compound, space group, system, theory, result, measured
Y₃Bi₂As, P-3m1, -, r2SCAN+rVV10, E_hull 28 meV atom⁻¹; E_coh 4.87 eV atom⁻¹; N(EF) 0.13 per eV per atom; unrenormalised electronic heat capacity coefficient 1.92 mJ/(mol K²); density 7.32 g cm⁻³; SOC-corrected formation energy -1.336 eV atom⁻¹, -
NiIn with 6/12 of the Ni sublattice occupied by Cu and 6/12 of the In sublattice by Sn, -, -, r2SCAN meta-GGA, relative volume change upon formation from the pure elements -6.46 %; energy of formation ΔEf -0.151 eV/atom; energy relative to competing phases 0.0069 eV/atom, -
α-Sr₂VO₄, -, -, PBEsol+DMFT, electronic specific-heat coefficient γ 34.965 mJ/(mol K²), -
SrPt₂In, R-3m, -, r2SCAN meta-GGA, E_hull 78 meV atom⁻¹; E_coh 4.67 eV atom⁻¹; N(EF) 0.35 per eV per atom; unrenormalised electronic heat capacity coefficient 3.32 mJ/(mol K²); density 10.22 g cm⁻³; SOC-corrected formation energy -0.742 eV atom⁻¹, -
CoNi₄Al₅, P3m1, -2.4% equibiaxial strain in (0001), PBEsol+DMFT, electronic specific-heat coefficient γ 21.36 mJ/(mol K²), -
RbMoSeO₆, P312, -, PBEsol+DMFT, electronic specific-heat coefficient γ 5.031 mJ/(mol K²), -
CrNi₆Rh, Fmmm, -, r2SCAN meta-GGA, E_hull 65 meV atom⁻¹; E_coh 4.58 eV atom⁻¹; N(EF) 1.15 per eV per atom; unrenormalised electronic heat capacity coefficient 21.76 mJ/(mol K²); density 9.30 g cm⁻³, -
WPd3Cu2, P4/mmm, "(110) surface, 3.9 Å film", PBEsol+DMFT, electronic specific-heat coefficient γ 11.184 mJ/(mol K²), -
Zr₆Ta₃IrRh₂, Cmmm, -, PBEsol+DMFT, electronic specific-heat coefficient γ 25.97 mJ/(mol K²), -
perovskite MnVO3, Pnma, -, r2SCAN meta-GGA, E_hull 51 meV atom⁻¹; E_coh 5.64 eV atom⁻¹; N(EF) 0.26 per eV per atom; unrenormalised electronic heat capacity coefficient 3.05 mJ/(mol K²); density 5.21 g cm⁻³, -
reidite (ZrSiO₄), -, -, r2SCAN meta-GGA, vibrational entropy at 50 K 1.8 J/(mol K); vibrational entropy at 100 K 12.0 J/(mol K); vibrational entropy at 200 K 45.0 J/(mol K); vibrational entropy at 298 K 78.6 J/(mol K); vibrational entropy at 600 K 160.2 J/(mol K); vibrational entropy at 1000 K 231.0 J/(mol K), ZrSiO4 (phase not stated): standard entropy 84.5 J/(mol K) (298 K)
LuCuS₂, Pnma, -, r2SCAN meta-GGA, vibrational entropy at 50 K 18.4 J/(mol K); vibrational entropy at 100 K 50.0 J/(mol K); vibrational entropy at 200 K 101.2 J/(mol K); vibrational entropy at 298 K 136.8 J/(mol K); vibrational entropy at 600 K 203.6 J/(mol K); vibrational entropy at 1000 K 254.0 J/(mol K), -